Simulation summary

Q: What does PET-OMat-S (machine-learned potential) give for GaAl3Sb2As2 (Fmm2)?
A: The volume of the conventional unit cell is 857.5 Å³ and the number of formula units Z is 4.

Task: estimate the r2SCAN meta-GGA result for ordered SrS0.25Se0.75 (Pmmm).
Answer: unit-cell volume (8 atoms) 240.4 Å³

Q: What does r2SCAN+rVV10 give for VAlO4 (Cmcm)?
A: The unit cell volume (24 atoms) is 255.1 Å³ and the volume per atom is 10.63 Å³.

Task: estimate the DFT (PBE) result for Mg5ZnO6 (P-4m2).
Answer: unit cell volume 179.0 Å³ and number of atoms in the cell 12

Task: estimate the WC result for SrLiNaBr4 (Cm).
Answer: unit cell volume (14 atoms) 431.6 Å³

Q: What does r2SCAN+rVV10 give for Ru2RbP2 (I4/mmm)?
A: The conventional cell volume (Z = 2) is 209.5 Å³.

Q: What does HSE06 hybrid DFT give for Pt3Ti3Ge2C (I-4m2)?
A: The cell volume (18 atoms) is 293.0 Å³.

Q: What does PET-OMat-S (machine-learned potential) give for PbSc2SnO6 (P4/mmm)?
A: The conventional cell volume is 137.9 Å³, the number of formula units Z is 1 and the volume per atom is 13.79 Å³.

Task: estimate the DFT (PBEsol) result for Cu2Ba (P6/mmm).
Answer: conventional cell volume 70.21 Å³ and number of formula units Z 1

Task: estimate the r2SCAN meta-GGA result for TaNbO5 (Cm).
Answer: cell volume 242.2 Å³, number of formula units Z 2 and volume per atom 17.30 Å³

Task: estimate the r2SCAN+U+rVV10 result for CoTa2O7 (C222).
Answer: cell volume (Z = 8) 1008 Å³ and volume per atom 12.60 Å³

Q: What does DFT-LDA give for V (P6/mmm)?
A: The unit cell volume (3 atoms) is 38.11 Å³ and the volume per atom is 12.70 Å³.

Task: estimate the DFT-LDA result for Sn3GeSi2N8 (Pm).
Answer: cell volume V (14 atoms) 182.7 Å³

Q: What does BLYP give for AlSiSb (P-3m1)?
A: The volume of the unit cell (Z = 2) is 171.0 Å³.

Task: estimate the SOGGA result for CdBH5 (C2/c).
Answer: volume of the unit cell (28 atoms) 265.8 Å³ and volume per atom 9.494 Å³

Task: estimate the r2SCAN meta-GGA result for RhNi3B2 (C2/m).
Answer: cell volume (Z = 4) 241.0 Å³